Task: estimate the r²SCAN result for a random mixed crystal of Cu2.667Ag0.333AsS4 in Pmn21.
Answer: mixing energy 7.9 meV/atom, interaction parameter 0.212 eV per shared site, density 4.57 g/cm³ and volume above Vegard's law 0.0 %

Q: What does r²SCAN give for a random alloy of Pt3In0.75Zn0.25 in Pm-3m?
A: The mixing energy is 6.9 meV/atom, the interaction parameter is 0.148 eV per shared site, the density is 18.03 g/cm³ and the volume above Vegard's law is 0.1 %.

Task: estimate the r2SCAN+U result for a random mixed crystal of LuxY1−xNiO3 (x = 0.5) in P21/c.
Answer: mixing energy 1.6 meV/atom, interaction parameter 0.031 eV per shared site, net spin moment 0.20 μB/atom, density 7.59 g/cm³ and volume above Vegard's law 0.0 %

Q: What does r²SCAN give for a random alloy of Y5Si0.75Sn2.25 in P63/mcm?
A: The mixing energy is 12.4 meV/atom, the interaction parameter is 0.176 eV per shared site, the net spin moment is 0.05 μB/atom, the density is 5.50 g/cm³ and the volume above Vegard's law is 0.1 %.

Task: estimate the r2SCAN+rVV10 result for a random mixed crystal of AgInTeSe in I-42d.
Answer: mixing energy 8.5 meV/atom, interaction parameter 0.068 eV per shared site, density 5.87 g/cm³ and volume above Vegard's law -0.2 %

Task: estimate the r²SCAN result for a random mixed crystal of (TixMg1−x)2Rh (x = 0.238) in I4/mmm.
Answer: mixing energy 36.3 meV/atom, interaction parameter 0.300 eV per shared site, density 5.40 g/cm³ and volume above Vegard's law 1.3 %

Task: estimate the r2SCAN+rVV10 result for a random mixed crystal of InxGa1−xSe (x = 0.896) in P63/mmc.
Answer: mixing energy 4.5 meV/atom, interaction parameter 0.096 eV per shared site, density 5.41 g/cm³ and volume above Vegard's law 0.1 %

Q: What does r2SCAN+U give for a random mixed crystal of NixMg1−xTa2O6 (x = 0.333) in P42/mnm?
A: The mixing energy is 0.0 meV/atom, the interaction parameter is -0.001 eV per shared site, the net spin moment is 0.00 μB/atom, the density is 8.01 g/cm³ and the volume above Vegard's law is 0.0 %.

Q: What does r²SCAN give for a random mixed crystal of (TaxNb1−x)2O5 (x = 0.375) in C2/c?
A: The mixing energy is 1.2 meV/atom, the interaction parameter is 0.018 eV per shared site, the density is 6.54 g/cm³ and the volume above Vegard's law is 0.0 %.

Task: estimate the r²SCAN result for a random alloy of Cu0.75Ag0.25CrSe2 in R3m.
Answer: mixing energy 14.5 meV/atom, interaction parameter 0.310 eV per shared site, net spin moment 0.00 μB/atom, density 6.01 g/cm³ and volume above Vegard's law 0.2 %

Task: estimate the r²SCAN result for a random mixed crystal of CuGaxB1−xS2 (x = 0.625) in I-42d.
Answer: mixing energy 29.9 meV/atom, interaction parameter 0.510 eV per shared site, density 4.33 g/cm³ and volume above Vegard's law 0.1 %

Q: What does r²SCAN give for a random alloy of Mg1.476Ni0.524Si in Fm-3m (remark: The cell didn't keep the structure that is given, since its atoms moved up to 1.8 Å from their sites, so its values are those of a distorted form)?
A: The mixing energy is 133.6 meV/atom, the interaction parameter is 1.037 eV per shared site, the density is 2.85 g/cm³ and the volume above Vegard's law is -0.4 %.

Q: What does r2SCAN+rVV10 give for a random mixed crystal of InP1−xNx (x = 0.067) in P63mc?
A: The mixing energy is 26.0 meV/atom, the interaction parameter is 0.835 eV per shared site, the density is 4.87 g/cm³ and the volume above Vegard's law is -0.2 %.

Q: What does r²SCAN give for a random mixed crystal of BaxSr1−xCu2O2 (x = 0.875) in I41/amd?
A: The mixing energy is 0.9 meV/atom, the interaction parameter is 0.039 eV per shared site, the density is 5.94 g/cm³ and the volume above Vegard's law is 0.0 %.

Task: estimate the r2SCAN+rVV10 result for a random mixed crystal of CdSnxSi1−xAs2 (x = 0.25) in I-42d.
Answer: mixing energy 8.5 meV/atom, interaction parameter 0.181 eV per shared site, density 5.26 g/cm³ and volume above Vegard's law 0.0 %

Task: estimate the r²SCAN result for a random alloy of ScNb0.5Ta0.5O4 in P2/c.
Answer: mixing energy 0.0 meV/atom, interaction parameter 0.000 eV per shared site, density 5.85 g/cm³ and volume above Vegard's law 0.0 %

Task: estimate the r²SCAN result for a random mixed crystal of V1−xMox (x = 0.25) in Im-3m.
Answer: mixing energy -69.5 meV/atom, interaction parameter -0.371 eV per shared site, density 7.48 g/cm³ and volume above Vegard's law -0.2 %

Task: estimate the r²SCAN result for a random mixed crystal of Cu2ZnSn0.25Ge0.75S4 in Pmn21.
Answer: mixing energy 2.5 meV/atom, interaction parameter 0.107 eV per shared site, density 4.46 g/cm³ and volume above Vegard's law 0.0 %

Task: estimate the r²SCAN result for a random mixed crystal of LuAg2Au2 in I4/m.
Answer: mixing energy -44.6 meV/atom, interaction parameter -0.223 eV per shared site, density 14.02 g/cm³ and volume above Vegard's law 0.1 %

Task: estimate the r²SCAN result for a random mixed crystal of YDyO3 in Ia-3.
Answer: mixing energy 0.1 meV/atom, interaction parameter 0.001 eV per shared site, density 6.67 g/cm³ and volume above Vegard's law 0.0 %

Q: What does r²SCAN give for a random alloy of Cu2CdSi0.625Ge0.375S4 in Pmn21?
A: The mixing energy is 0.8 meV/atom, the interaction parameter is 0.026 eV per shared site, the density is 4.42 g/cm³ and the volume above Vegard's law is 0.0 %.

Q: What does r²SCAN give for a random alloy of Cu2Cd0.25Mn0.75SiS4 in Pmn21?
A: The mixing energy is 0.9 meV/atom, the interaction parameter is 0.039 eV per shared site, the net spin moment is 0.00 μB/atom, the density is 3.94 g/cm³ and the volume above Vegard's law is 0.0 %.

Q: What does r2SCAN+rVV10 give for a random alloy of Cd0.629Ge0.371Te in F-43m (remark: The cell didn't keep the structure that is given, since its atoms moved up to 1.2 Å from their sites and it was strained by 14%, so its values are those of a distorted form)?
A: The mixing energy is -26.6 meV/atom, the interaction parameter is -0.228 eV per shared site, the density is 5.79 g/cm³ and the volume above Vegard's law is -6.9 %.

Task: estimate the r2SCAN+rVV10 result for a random alloy of Ge0.625Ag0.375S in Pnma.
Answer: mixing energy -14.1 meV/atom, interaction parameter -0.120 eV per shared site, net spin moment 0.00 μB/atom, density 5.26 g/cm³ and volume above Vegard's law -6.2 %